Simulation summary

PtV2Se6 (C2/m, No. 12), no spin; OFR2 (remark: doubtful: it includes the strain energy of another functional's geometry); energy relative to the ferromagnetic start: 111.1 meV per V atom